1. MnAlF5 in #15: r²SCAN+U high-frequency edge of the phonon DOS 786 cm-1, highest zone-center longitudinal optical phonon frequency 786 cm-1, phonon band center 319 cm-1, Debye temperature from the first moment of the phonon density of states 612 K, largest phonon DOS gap 0 cm-1, E_ZPE 59.3 meV per atom
2. LiInI2 in #122: HSE06+D3 calculated smallest direct band-gap energy Eg,dir 3.27 eV, calculated band-gap energy (incl. SOC) 2.72 eV, density 4.39 g/cm³, formation energy with respect to competing phases 80 meV per atom